DFT results

r2SCAN run on Y2CuB4O10 (P2_1/c), 600 K finished: frequency at 50% cumulative lattice thermal conductivity = 80 cm^-1, frequency at 90% cumulative lattice thermal conductivity = 611 cm^-1